Simulation summary

Compound & Space group & Method & Result \\
\hline
Ti4Nb2C3Cl6 & C2/m & r2SCAN+D4 & unit cell volume (30 atoms) 481.5 Å³ \\
NO$_{2}$ & P2$_{1}$/c & rev-vdW-DF2 & cell volume V 153.5 Å³; number of atoms in the cell 12 \\
MnP-type PdSi & Pnma & DFT-PBEsol & cell volume V (Z = 4) 116.3 Å³; volume per atom 14.54 Å³ \\
Sc$_{2}$BC$_{2}$ & I4/mmm & DFT-r2SCAN & unit cell volume 118.4 Å³; number of formula units Z 2; volume per atom 11.84 Å³ \\